DFT results

Q: What does r2SCAN meta-GGA give for KRhS<sub>2</sub> in C2/m?
A: The conventional cell volume is 161.8 Å³, the number of atoms in the cell is 8 and the volume per atom is 20.22 Å³.

Q: What does r²SCAN+rVV10 give for CuHfSnO5 in P3m1?
A: The conventional cell volume is 99.76 Å³ and the number of formula units Z is 1.

Q: What does r2SCAN meta-GGA give for LiAl4 in I4/m?
A: The conventional cell volume (10 atoms) is 161.0 Å³ and the volume per atom is 16.10 Å³.

Q: What does r2SCAN meta-GGA give for Na<sub>2</sub>TcPb in P-6m2?
A: The conventional cell volume is 2006 Å³, the number of formula units Z is 20 and the volume per atom is 25.08 Å³.

Task: estimate the GGA-PBEsol result for TiMoCo<sub>4</sub>Ag<sub>2</sub> in P-4m2.
Answer: conventional cell volume 102.0 Å³ and number of formula units Z 1

Task: estimate the r²SCAN+rVV10 result for HgGaSbTe in R3m.
Answer: conventional cell volume (hexagonal axes) 376.1 Å³, number of formula units Z 3 and volume per atom 31.34 Å³

Q: What does SevenNet-0+D3(BJ) (machine-learned potential) give for B<sub>2</sub>S<sub>2</sub>O<sub>9</sub> in C2?
A: The conventional cell volume (Z = 2) is 283.0 Å³.

Task: estimate the GGA-PBEsol result for ThPt<sub>2</sub>Ge<sub>2</sub> in P4/nmm.
Answer: conventional cell volume (Z = 2) 186.9 Å³